Simulation summary

crystal; space group; case; method; remark; result
Cd1 S1 Te2 Zn2; C222; (001) plane strained biaxially by +2%; HSE12; -; computed band-gap energy 0.94 eV
CaVCrO4; P21/c; random alloy; r2SCAN+U; -; "ΔH_mix 1.6 meV/atom; ΔH_mix/[x(1 − x)] 0.022 eV per shared site; net spin moment ms 0.00 μ_B/atom; mass density 4.71 g/cc; unit-cell volume increase over the Vegard value 0.0 %"
intermetallic Ru4Rh5; I4/mmm; -; r²SCAN; -; "optical dielectric constant (real part, 633 nm) -36; optical dielectric constant (imaginary part, 633 nm) 42"
bismuth indium telluride Bi3InTe4; Pm; -; r2SCAN+rVV10; -; mass density 7.67 g/cc
Ga2 Se2 Te1; I41md; Se monovacancy; r2SCAN+rVV10 with HSE06 band edges; -; "trap level Et − Ev (2+/0) 0.30 eV; trap depth Ec − Et (2+/0) 2.22 eV; trap level Et − Ev (0/-) 1.64 eV; trap depth Ec − Et (0/-) 0.88 eV; trap level Et − Ev (-/2-) 1.73 eV; trap depth Ec − Et (-/2-) 0.80 eV"
Ir; R-3m; -; r²SCAN; -; "hyperbolic spectral bandwidth Δ(ħω) 0.00 eV; average interband ε₂ between 800 and 2500 nm 47"
θ-Al2O3; -; vacancy–Si complex (V_Al–Si_Al); r²SCAN; the host may rearrange around Si_Al–v_Al(0); pairing energy for Si_Al[+] + V_Al[-] -> (Si_Al–V_Al)[0] (positive means attraction) 0.28 eV
cesium mercury indium bromide CsHg2InBr8; P-1; -; r2SCAN+rVV10; -; "E above hull 34 meV/atom; cohesive energy 2.34 eV/atom; mass density 5.47 g/cc; DFT+SOC formation energy -0.944 eV/atom"
Br1 Sb1 Sr1 Zn1; R-3m; -; r2SCAN+rVV10 shifted to the HSE06 gap; -; "ordinary-ray index of refraction at a wavelength of 589 nm 3.12; n (E ∥ c, λ = 589 nm) 2.86"
K5Te3; I4/m; -; r2SCAN+rVV10; without LO-TO splitting; top zone-centre optical mode 182 1/cm
intermetallic CoAg3Au3In5; P3m1; -; PET-OMat-S (machine-learned potential); -; average volume per atom 22.4 Å³ per atom
LiAgGa2S4; I-42m; -; HISS; -; softest optical mode frequency at q = 0 (negative if unstable) 66.76 1/cm
Im-3m Ta(100) on Fm-3m CaO(100); -; -; r2SCAN+rVV10; this method failed a lab check: work of separation; interfacial work of separation 2.51 J/m²
barium iridium gallium germanide BaIr2GaGe; I4mm; -; r²SCAN; -; "C11 181 GPa; C12 64.4 GPa; C13 45.3 GPa; C33 79.4 GPa; C44 58.8 GPa; C66 72.7 GPa"
Y2MnO2Se2; C2/m; -; r²SCAN; -; "main component Vzz of the EFG tensor at Y 10.4 ×10²¹ V/m²; electric field gradient asymmetry η at the yttrium nucleus 0.61; main component Vzz of the EFG tensor at Mn -9.68 ×10²¹ V/m²; electric field gradient asymmetry η at the manganese nucleus 0.07; Mn quadrupolar coupling magnitude 77.2 MHz; Mn NQR frequency ν_NQR (highest line) 23.1 MHz"
LaYCuSi3; Fmmm; -; r²SCAN; -; "absorptive part of the interband relative permittivity at 3 eV 14; absorptive part of the interband relative permittivity at 5 eV 8.6"